First-principles data

NiUSr2O6 in Fm-3m, #225 was studied in DFT (PBEsol), where its volume of the unit cell (40 atoms) equals 532.7 Å³.